Crystal  Symmetry  Theory  States at Fermi level [per eV per atom]
orthorhombic FeMn3  Immm  r²SCAN  0.75
rhombohedral WTi4Sc3N8  R-3m  r²SCAN  0.37